DFT results

Within rev-vdW-DF2, Mg₂ScAg (space group F-43m) is found to have a volume of the unit cell (Z = 4) of 324.7 Å³.

α-elemental iron was studied in GGA-PBE, where its unit cell volume equals 22.64 Å³ and its number of atoms in the cell equals 2.

Within GGA-PBEsol, monoclinic lanthanum orthotantalate is found to have a cell volume of 322.2 Å³ and a number of formula units Z of 4.

Cd₆Ni₂Pt (space group P-3m1) was studied in r²SCAN, where its cell volume V (9 atoms) equals 157.2 Å³ and its volume per atom equals 17.46 Å³.

In₂AsSb (space group I-42d) was studied in optB88-vdW, where its unit cell volume equals 532.5 Å³, its number of formula units Z equals 4 and its volume per atom equals 33.28 Å³.

Within SevenNet-l3i5+D3(BJ) (machine-learned potential), HfZrSe₁₀ (space group Amm2) is found to have a unit cell volume of 612.2 Å³ and a number of formula units Z of 2.

WRu₃Al₂ (space group P4/mmm) was studied in GGA-PBEsol, where its cell volume (6 atoms) equals 82.05 Å³.

Within PET-OMAD-S (machine-learned potential), SnPb₂SiO₈ (space group Immm) is found to have a conventional cell volume of 288.5 Å³ and a number of formula units Z of 2.

Ba₃ScMo₂O₉ (space group Cm) was studied in r²SCAN+U, where its volume of the conventional unit cell equals 411.9 Å³ and its number of atoms in the cell equals 30.

Within HSE, Zn₃BeO₄ (space group Pmn2₁) is found to have a cell volume (16 atoms) of 166.4 Å³.

Within r²SCAN, LaMgCdGe2 (space group I-4m2) is found to have a unit cell volume of 226.4 Å³ and a number of formula units Z of 2.

Rb₅ClI₄ (space group Immm) was studied in GGA-PBEsol, where its unit-cell volume (20 atoms) equals 914.6 Å³.

Within GGA-PBEsol, NaLaZr₂O₆ (space group P4/mmm) is found to have a volume of the conventional unit cell (10 atoms) of 137.4 Å³.

orthorhombic perovskite lanthanum indium oxide was studied in optB86b-vdW, where its cell volume (20 atoms) equals 282.6 Å³.

Within HSE06+D3, H₂AlBr₅ (space group P1) is found to have a volume of the conventional unit cell of 244.8 Å³, a number of atoms in the cell of 8 and a volume per atom of 30.60 Å³.

gamma-TaNO was studied in MACE-MPA-0 (machine-learned potential), where its unit-cell volume equals 332.7 Å³, its number of atoms in the cell equals 24 and its volume per atom equals 13.86 Å³.

Within HSE, cobalt diselenide (space group C2/m) is found to have a volume of the conventional unit cell (Z = 6) of 304.3 Å³ and a volume per atom of 16.90 Å³.

Within GGA-PBE, Nb4BCS2 (space group P-3m1) is found to have a unit cell volume of 112.0 Å³ and a number of atoms in the cell of 8.

Al₅Sb₂P₂As (space group C2) was studied in GGA-PBE, where its unit-cell volume equals 494.9 Å³, its number of formula units Z equals 2 and its volume per atom equals 24.75 Å³.

Within MACE-MPA-0 (machine-learned potential), LaC2 (space group Fmmm) is found to have a conventional cell volume (Z = 4) of 206.0 Å³ and a volume per atom of 17.17 Å³.

MnPd₅ (space group Amm2) was studied in GGA-PBEsol, where its volume of the unit cell equals 173.3 Å³ and its number of formula units Z equals 2.

MgCd₂As₂ (space group P-3m1) was studied in r²SCAN, where its cell volume (5 atoms) equals 111.5 Å³.

Within HSE, CoAuSn₄ (space group P4/mmm) is found to have a volume of the conventional unit cell (Z = 1) of 131.7 Å³ and a volume per atom of 21.95 Å³.

Within r²SCAN+U, triiron tetraoxide (space group Cm) is found to have a cell volume V (28 atoms) of 299.9 Å³ and a volume per atom of 10.71 Å³.